Simulation summary

crystal, symmetry, system, functional, calculated minimum vertical band gap [eV]
Rb2TeO2F4, -, "(110) film, about 10 Å thick ({10-10} on the underlying hexagonal axes), with Cs for the outermost Rb", HSE06, 5.046
MgB2SiO6, R-3, -, r²SCAN50, 11.89
ordered RbSrAs0.5Sb0.5, P4mm, on the lattice of Rb2Ca2AsSb, M06, 2.489
gallium tantalate (GaTaO4), Pnc2, -, HISS, 6.072